r2SCANh predicts that SrIn2Se4 (Fddd) has a total magnetic moment of 0.00 μB/formula unit.

hybrid DFT (HSE06) gives Bi16GeO19(SO3)7 (P1) a total magnetic moment per formula unit of 0.00 μ_B.